CaRhIn2 [Cmcm]; SevenNet-l3i5 (machine-learned potential); volume of the conventional unit cell 365.4 Å³; number of atoms in the cell 16
NiCuCl6 [R-3]; r2SCAN; volume of the conventional unit cell (hexagonal axes) 476.1 Å³; number of atoms in the cell 24
Sb2Si3O9 [P63/m]; HSE06+D3; volume of the conventional unit cell (28 atoms) 371.8 Å³; volume per atom 13.28 Å³
W2O5Cl2 [Fmm2]; r²SCAN+D4; volume of the conventional unit cell (36 atoms) 641.2 Å³
zirconia [Fm-3m]; CHGNet 0.3.0 (machine-learned potential); volume of the conventional unit cell (12 atoms) 136.7 Å³; volume per atom 11.39 Å³
InAl2GaSb4 [I-4]; r2SCAN; volume of the conventional unit cell 490.0 Å³; number of formula units Z 2
Mn2Pd2PtAu2 [C2/m]; r2SCAN; volume of the conventional unit cell 219.2 Å³; number of atoms in the cell 14
K2Au2HfTe4 [C222]; PET-MAD-S 1.6 (machine-learned potential); volume of the conventional unit cell 582.3 Å³; number of atoms in the cell 18
AgZnGa [I4mm]; r2SCAN; volume of the conventional unit cell 97.98 Å³; number of formula units Z 2
V3Nb2Al [P4/mmm]; PET-OMat-S (machine-learned potential); volume of the conventional unit cell (Z = 1) 93.30 Å³
Pb4CdTeSe4 [I4/m]; PET-MAD-S 1.6 (machine-learned potential); volume of the conventional unit cell 587.8 Å³; number of formula units Z 2
Rb2Lu3AuO6 [R-3m]; HSE06; volume of the conventional unit cell (hexagonal axes) 582.5 Å³; number of atoms in the cell 36
gallium(II) sulfide [R-3m]; r2SCAN; volume of the conventional unit cell (hexagonal axes) 270.7 Å³; number of formula units Z 6; volume per atom 22.56 Å³
AcMgOsO6 [P312]; r2SCAN; volume of the conventional unit cell 125.2 Å³; number of atoms in the cell 9
CsNaSnN2 [P-4m2]; PBEsol; volume of the conventional unit cell (5 atoms) 107.5 Å³
CuNb [Pm-3m]; MACE-MPA-0 (machine-learned potential); volume of the conventional unit cell 30.45 Å³; number of atoms in the cell 2
Rb2Li2SeS [P4mm]; r²SCAN+rVV10; volume of the conventional unit cell 147.4 Å³; number of atoms in the cell 6
Na3La3S3Te2Se [Cm]; BEEF-vdW; volume of the conventional unit cell (24 atoms) 704.7 Å³
Nd5As2O10Cl [C2/m]; r²SCAN+rVV10; volume of the conventional unit cell 568.4 Å³; number of formula units Z 2
Zr3VN4 [Cmmm]; MACE-MPA-0 (machine-learned potential); volume of the conventional unit cell (16 atoms) 183.1 Å³; volume per atom 11.45 Å³
C3H8ClNO4 [P21/c]; r²SCAN+D3(BJ)-ATM; volume of the conventional unit cell (Z = 4) 612.6 Å³; volume per atom 9.009 Å³
NaSb [F-43m]; PBE+D3(BJ); volume of the conventional unit cell (8 atoms) 321.7 Å³
tellurium trioxide [Fd-3m]; PBE; volume of the conventional unit cell 1048 Å³; number of formula units Z 16
Li7Au2 [P-31m]; LDA; volume of the conventional unit cell (Z = 1) 140.7 Å³